First-principles data

Y2NiAlO6 (R-3) | DFT-PBEsol | conventional cell volume (hexagonal axes, Z = 3) 305.8 Å³ | volume per atom 10.19 Å³
Au6 Mg1 Pd1 (P-6m2) | DFT-r2SCAN | conventional cell volume 136.6 Å³ | number of atoms in the cell 8
As3 Se1 Y4 (I4/mmm) | DFT-r2SCAN | conventional cell volume 391.2 Å³ | number of atoms in the cell 16 | volume per atom 24.45 Å³
Ag2 Ca1 Y1 (P4/mmm) | DFT-r2SCAN | conventional cell volume (4 atoms) 98.12 Å³ | volume per atom 24.53 Å³
Al3 Cu1 Ni4 (P4/mmm) | DFT-r2SCAN | conventional cell volume 91.76 Å³ | number of atoms in the cell 8
RhPt3 (P4/mmm) | SevenNet-l3i5 (machine-learned potential) | conventional cell volume (4 atoms) 61.85 Å³ | volume per atom 15.46 Å³
Rb2Pd2Pt (R-3m) | DFT-r2SCAN | conventional cell volume (hexagonal axes) 564.3 Å³ | number of formula units Z 3
Na2 S1 Se3 Sn1 Zn1 (Cm) | DFT-r2SCAN | conventional cell volume (Z = 2) 440.7 Å³
HfO2 (Pbca) | PET-OMAD-S+D3(BJ) (machine-learned potential) | conventional cell volume (Z = 8) 304.5 Å³ | volume per atom 12.69 Å³
HfTiN2 (Pmmn) | SevenNet-l3i5 (machine-learned potential) | conventional cell volume (8 atoms) 85.95 Å³
As3 Nb2 P3 Ta3 V1 (C2) | DFT-r2SCAN | conventional cell volume 391.1 Å³ | number of formula units Z 2
Ga1 Pd2 Pt1 (Fmmm) | DFT-r2SCAN | conventional cell volume (Z = 8) 475.1 Å³